HSE06 with spin-orbit coupling where it matters, over all directions run on 2H-WSe2 [P63/mmc] finished: electron effective mass = 0.49 electron masses
r2SCAN run on hexagonal Zn3Rh2Ba [P6/mmm] finished: bulk modulus = 93 GPa
HSE06 run on Ba4NpN5 [I4] finished: calculated least direct gap = 1.95 eV, calculated band gap with spin-orbit coupling = 1.46 eV, calculated least direct gap with spin-orbit coupling = 1.75 eV
r2SCAN run on Ba2In6Sn [P-3m1] finished: wavelength (dip in reflectance) = 520 nm, reflectance (dip in reflectance) = 59 %
MACE-MPA-0 (machine-learned potential) run on hexagonal CoHf6Se2 [P-62m] finished: shear modulus (Hill average) = 51.69 GPa, Young's modulus (Hill average) = 138.0 GPa, elastic constant C11 = 186.8 GPa, elastic constant C12 = 107.5 GPa, elastic constant C13 = 115.7 GPa, elastic constant C33 = 201.7 GPa
r2SCAN run on tetragonal IrNi3Ca2P4 [P-4m2] finished: mean Bader charge (Ca) = 1.39 e, mean Bader charge (Ni) = -0.01 e, mean Bader charge (Ir) = -0.60 e, mean Bader charge (P) = -0.54 e
r2SCAN+rVV10 with HSE06 band edges run on orthorhombic AlMgYSe4 [Imma], V_Y, in the growth that favours it most finished: formation energy with Fermi level in mid gap = 2.55 eV
r2SCAN run on Ca3Ni3Zn8 [Immm] finished: colour CIELAB (L*) = 84, colour CIELAB (a*) = 1, colour CIELAB (b*) = 3, colour CIELAB (C*) = 3
r2SCAN-L run on tetragonal AuFeHfSi2 [I-4m2] finished: volume = 15 Å³ per atom
HSE12s run on Zn2SnGeS6 [R3] finished: calculated band gap = 2.1 eV
r2SCAN+rVV10 run on Ca(100)/SrO(100) interface, lattice match 2 finished: shortest distance across = 2.33 Å, interface dipole = 2.45 eV
r2SCAN+rVV10 and r2SCAN run on orthorhombic SnSr2S4 [Ama2] (remark: signs depend on the cell's orientation) finished: piezoelectric strain coefficient (d15) = -33.0 pC/N, piezoelectric strain coefficient (d24) = 9.2 pC/N, piezoelectric strain coefficient (d31) = -10.3 pC/N, piezoelectric strain coefficient (d32) = 1.9 pC/N, piezoelectric strain coefficient (d33) = 7.0 pC/N
r2SCAN+rVV10 with HSE06 band edges run on monolayer ZrS3 on Td-WTe2 (remark: this method failed a lab check: a barrier's change between two contacts, against spectra) finished: electron barrier = 0.225 eV, hole barrier = 1.799 eV
PBE0 run on α-quartz SiO2 [P3221], vacancy of Si next to interstitial Li (remark: the host may rearrange around v_Si–Li_i(+1); the host may rearrange around v_Si–Li_i(0)) finished: transition level above valence band (+1/0) = 2.27 eV
PBEsol+DMFT run on hexagonal Co3N finished: largest lasting moment of a d shell in the paramagnet = 0.513 μB, largest instantaneous moment of a d shell = 1.554 μB, mass enhancement of the quasiparticles = 2.044
HSE06 + SOC run on trigonal Sn2Sb2Te5 [P-3m1], hole transport finished: Seebeck coefficient at 600 K (doping 1e+18 per cm³) = 208 μV/K, Seebeck coefficient at 600 K (doping 1e+19 per cm³) = 331 μV/K, Seebeck coefficient at 600 K (doping 1e+20 per cm³) = 197 μV/K
r2SCAN+rVV10 run on monoclinic UPbCs2S4 [P2/m] finished: field gradient Vzz (Pb) = 1.69 ×10²¹ V/m², field gradient's asymmetry (Pb) = 0.03
r2SCAN run on monoclinic Rh2MnTe2Se2 [C2/m] finished: log moment slope with log volume = 0.30, hydrostatic bulk modulus = 63.6 GPa
r2SCAN run on orthorhombic IrNi2W [Pmmn] finished: absorption of a small sphere in water (400 to 700 nm) = 7.3 μm²/μm³, absorption of a small sphere in water (700 to 1350 nm) = 3.2 μm²/μm³
r2SCAN shifted to the HSE06 gap run on orthorhombic Ta2Ti2Pb4O13 [Imm2] finished: onset of direct absorption at 1 per μm = 3.42 eV, calculated onset above band gap = 0.85 eV, onset of direct absorption at 10 per μm = 4.19 eV, direct absorption at 589 nm = 0.00 per μm, efficiency of an ideal solar cell 0.5 μm thick by direct absorption = 1.4 %
r2SCAN run on tetragonal KCl2F8 [I422] finished: mean Bader charge (K) = 0.93 e, mean Bader charge (Cl) = 1.43 e, mean Bader charge (F) = -0.47 e
r2SCAN run on rhombohedral Cu2Pt7Ba3 [R-3m] finished: elastic constant (C11) = 195 GPa, elastic constant (C12) = 97.2 GPa, elastic constant (C13) = 86.2 GPa, elastic constant (C33) = 191 GPa, elastic constant (C44) = 43.0 GPa, elastic constant (C14) = 3.9 GPa
r2SCAN+U run on tetragonal V2FeO4 [I4_1/a] finished: nearest neighbours (V–O) = 2.00 Å, nearest neighbours (Fe–O) = 2.01 Å
r2SCAN+rVV10 run on monoclinic Bi2SrO4 [C2/m], small electron polaron finished: trapping energy = 0.10 eV, level below conduction band = 0.75 eV, distortion energy = 0.65 eV